At the rSCAN level, tetragonal ZrNbGe2Sb2 (P4mm) shows a volume of the unit cell (6 atoms) of 120.1 Å³.
At the hybrid DFT (HSE06) level, hexagonal BaAgP (P6_3/mmc) shows a volume of the unit cell of 157.1 Å³ and a number of formula units Z of 2.
At the PET-MAD-S 1.6 (machine-learned potential) level, orthorhombic Ba2Sr6Mg (Immm) shows a volume of the unit cell of 951.4 Å³ and a number of formula units Z of 2.
According to PET-OMAD-S (machine-learned potential), MgTaOs2C4 (P4mm) has a volume of the unit cell (8 atoms) of 92.67 Å³ and a volume per atom of 11.58 Å³.
According to r2SCAN+rVV10, monoclinic RbTlZnBr4 (P2_1/m) has a volume of the unit cell of 458.8 Å³, a number of formula units Z of 2 and a volume per atom of 32.77 Å³.
According to BEEF-vdW, monoclinic GaSeCl (P2_1/m) has a volume of the unit cell of 182.1 Å³ and a number of formula units Z of 2.
According to DFT (r2SCAN), zinc-blende ZnS (F-43m) has a volume of the unit cell of 156.6 Å³ and a number of atoms in the cell of 8.
According to PET-OMAD-S (machine-learned potential), orthorhombic HfV2TaC4 (Pmm2) has a volume of the unit cell (8 atoms) of 81.53 Å³.
At the OFR2 level, MoRhPt (I4mm) shows a volume of the unit cell (6 atoms) of 87.53 Å³.
At the MACE-MPA-0 (machine-learned potential) level, monoclinic SrLiBiTe3 (P2_1/m) shows a volume of the unit cell (12 atoms) of 403.4 Å³ and a volume per atom of 33.62 Å³.
According to PET-OMat-S (machine-learned potential), trigonal MgLaCu2P2 (P-3m1) has a volume of the unit cell of 104.6 Å³ and a number of atoms in the cell of 6.
According to DFT (r2SCAN), rhombohedral Sr2CaNi9 (R-3m) has a volume of the unit cell (hexagonal axes) of 539.6 Å³, a number of formula units Z of 3 and a volume per atom of 14.99 Å³.
At the DFT (r2SCAN) level, hexagonal Ba3Ta6Si4O26 (P-62m) shows a volume of the unit cell (39 atoms) of 546.8 Å³.
According to DFT (r2SCAN), Ti2PdN (P63/mmc) has a volume of the unit cell (Z = 2) of 101.3 Å³ and a volume per atom of 12.66 Å³.
At the r2SCAN+D3(BJ) level, monoclinic CuF3 (C2/m) shows a volume of the unit cell (16 atoms) of 190.5 Å³.
According to r2SCAN+rVV10, monoclinic Ag3BrCl3 (P2_1/m) has a volume of the unit cell of 317.4 Å³ and a number of formula units Z of 2.
According to DFT (r2SCAN), NaInS2 (Pna21) has a volume of the unit cell (Z = 4) of 431.2 Å³.
According to DFT-PBEsol, monoclinic Au2CuSn4 (C2/m) has a volume of the unit cell (Z = 2) of 308.8 Å³.
At the hybrid DFT (HSE06) level, Ra4BaThMo2O12 (P-1) shows a volume of the unit cell (Z = 1) of 336.6 Å³.
According to DFT-PBEsol, monoclinic NaNiS2 (C2/c) has a volume of the unit cell (16 atoms) of 286.7 Å³ and a volume per atom of 17.92 Å³.
At the SevenNet-l3i5 (machine-learned potential) level, orthorhombic Ag2In3Bi (Fmm2) shows a volume of the unit cell of 595.7 Å³, a number of atoms in the cell of 24 and a volume per atom of 24.82 Å³.
At the DFT-PBEsol level, orthorhombic HfWSi4 (F222) shows a volume of the unit cell of 347.3 Å³ and a number of formula units Z of 4.
According to MS2, zinc-blende HfC (F-43m) has a volume of the unit cell (8 atoms) of 126.3 Å³ and a volume per atom of 15.79 Å³.
According to GAM, Sc2NS (R-3m) has a volume of the unit cell (hexagonal axes) of 176.3 Å³, a number of atoms in the cell of 12 and a volume per atom of 14.69 Å³.
At the hybrid DFT (HSE06) level, tetragonal Sc2MoO6 (I-42m) shows a volume of the unit cell of 218.7 Å³ and a number of atoms in the cell of 18.
At the MACE-MPA-0 (machine-learned potential) level, monoclinic Mn2P2O7 (P2_1/c) (remark: not the ground state) shows a volume of the unit cell of 263.0 Å³ and a number of formula units Z of 2.
At the DFT-PBE level, ilmenite-type LiTaO3 (R-3) shows a volume of the unit cell (hexagonal axes, Z = 6) of 344.4 Å³ and a volume per atom of 11.48 Å³.
According to r2SCAN+D3, orthorhombic LuCoC2 (Amm2) has a volume of the unit cell of 89.12 Å³ and a number of atoms in the cell of 8.
According to rMS-RPBEl, tetragonal LaSbO4 (I4_1/a) has a volume of the unit cell (24 atoms) of 354.2 Å³.
According to DFT (r2SCAN), monoclinic BaMg2Al2TiSi2O12 (C2) has a volume of the unit cell (40 atoms) of 486.8 Å³ and a volume per atom of 12.17 Å³.
At the AM05 level, tetragonal SrRuCuSi2 (I-4m2) shows a volume of the unit cell of 171.4 Å³ and a number of atoms in the cell of 10.
At the DFT (r2SCAN) level, orthorhombic NbH (Cmme) shows a volume of the unit cell of 83.52 Å³, a number of atoms in the cell of 8 and a volume per atom of 10.44 Å³.